Simulation summary

Compound & Space group & Theory & Remark & net magnetic moment μ [μB/atom] \\
\hline
SnAgF6 & P-1 & DFT-r2SCAN & - & 0.00 \\
NiLaPoO6 & C2 & r²SCAN+U & - & 0.11 \\
Sc16GdBa15O40 & Pm & DFT-r2SCAN & the magnetic order is undecided & 0.08 \\
C2H8Cl2MnN4O2 & Iba2 & r²SCAN+rVV10 & - & 0.00 \\
AlZn2Ir2NiTi3 & Amm2 & DFT-r2SCAN & - & 0.02 \\
Ni15Mn4Ge & P4/mmm & DFT-r2SCAN & - & 1.15 \\
NiFe2B & Pnma & DFT-r2SCAN & - & 1.30 \\
half-Heusler SnIrMn & - & rev-vdW-DF2 & in its own antiferromagnetic order & 0.00 \\